{"formula": "CuMn4PaS8", "sg": "R3m", "xc": "DFT-HSE06", "calculated band gap in one spin channel [eV]": 2.26}
{"formula": "Sr2Mn2CmO7", "sg": "I4mm, tetragonal", "xc": "DFT-HSE06", "calculated band gap in one spin channel [eV]": 3.86}
{"formula": "NaNi(NO3)2", "sg": "R-3, rhombohedral", "xc": "DFT-HSE06", "calculated band gap in one spin channel [eV]": 4.65}
{"formula": "Sr4Ru3O10", "sg": "I4/mmm", "xc": "DFT-HSE06", "calculated band gap in one spin channel [eV]": 1.33}
{"formula": "PdIrSbO6", "sg": "P-31c, trigonal", "xc": "DFT-HSE06", "calculated band gap in one spin channel [eV]": 2.43}
{"formula": "NaAg2MnBr6", "sg": "R3, rhombohedral", "xc": "DFT-HSE06", "calculated band gap in one spin channel [eV]": 3.74}
{"formula": "Tl2Mn2TiS6", "sg": "C2/m, monoclinic", "xc": "DFT-HSE06", "calculated band gap in one spin channel [eV]": 1.54}
{"formula": "K2SrZn3F12", "sg": "R-3m, rhombohedral", "xc": "DFT-HSE06", "calculated band gap in one spin channel [eV]": 8.08}
{"formula": "NiAs-type CrTe", "sg": "P63/mmc, hexagonal", "xc": "DFT-HSE06", "calculated band gap in one spin channel [eV]": 1.62}
{"formula": "Sr3InTi2O9", "sg": "P-3m1, trigonal", "xc": "DFT-HSE06", "calculated band gap in one spin channel [eV]": 4.75}
{"formula": "BaCoFeCmO6", "sg": "Cm, monoclinic", "xc": "DFT-HSE06", "calculated band gap in one spin channel [eV]": 2.02}
{"formula": "Li3Ag2Cl6", "sg": "C2/m", "xc": "DFT-HSE06", "calculated band gap in one spin channel [eV]": 5.21}
{"formula": "Rb3CeNp3S8", "sg": "R-3m", "xc": "DFT-HSE06", "calculated band gap in one spin channel [eV]": 3.60}